Calculated properties

CuMgP4O12 (C2/c), at 600 K
functional: DFT (r2SCAN)
κ_lat: 1.4 W/m·K
k_L (no isotope scattering): 1.4 W/m·K
polycrystalline lattice thermal conductivity (100 nm grain size): 1.4 W/m·K
lattice thermal diffusivity (D_lat): 0.48 mm²/s
volumetric specific heat at constant volume: 3.01 MJ/(m³ K)
C_v-weighted anharmonic phonon linewidth as % of frequency: 6.4

Si(001) with a Pt₂Ga₃ overlayer
functional: DFT (r2SCAN)
areal energy density of the interface: 0.57 J/m^2